Simulation summary

Crystal, Space group, Method, Result
Ga₂N, P2₁, r²SCAN, unit-cell volume 674.9 Å³; number of formula units Z 16
Cr₃CoS₄Br₄, Amm2, rev-vdW-DF2, unit-cell volume 512.9 Å³; number of atoms in the cell 24
Sm3O4I, Cmcm, PBE, unit-cell volume (Z = 4) 627.8 Å³
SrZnO2, P3121, r²SCAN, unit-cell volume 182.1 Å³; number of atoms in the cell 12; volume per atom 15.18 Å³
Bi7SbP6Se2, Cm, r²SCAN, unit-cell volume 855.0 Å³; number of atoms in the cell 32
CuZn₃₂Te₃₂, R3m, r²SCAN, unit-cell volume (hexagonal axes) 5520 Å³; number of formula units Z 3
In₅C₃, P3̄, r²SCAN, unit-cell volume 1713 Å³; number of atoms in the cell 80
Ba₂Ir₃RhGa₁₀, Cm, r²SCAN, unit-cell volume (Z = 2) 650.5 Å³; volume per atom 20.33 Å³
ordered Zn₀.₅Hg₀.₅GeP₁.₅As₀.₅, P1, SevenNet-l3i5+D3(BJ) (machine-learned potential), unit-cell volume (8 atoms) 174.4 Å³
rutile TiO₂, -, PBEsol, unit-cell volume 62.11 Å³; number of formula units Z 2
Sc₄AuCu₃, P4/mmm, r²SCAN, unit-cell volume (Z = 1) 140.8 Å³
C₃H₇MgNO₇, P2₁2₁2₁, r2SCAN+rVV10, unit-cell volume (Z = 4) 741.0 Å³; volume per atom 9.750 Å³
InGa₅TeS₅, Cm, rev-vdW-DF2, unit-cell volume 582.4 Å³; number of atoms in the cell 24
CuNi4O5, Cmcm, r2SCAN+U, unit-cell volume (Z = 4) 372.4 Å³; volume per atom 9.310 Å³
Sr(N3)2, Fddd, r²SCAN, unit-cell volume 835.0 Å³; number of atoms in the cell 56; volume per atom 14.91 Å³
LiBrO₃, P2₁3, r²SCAN, unit-cell volume (20 atoms) 252.8 Å³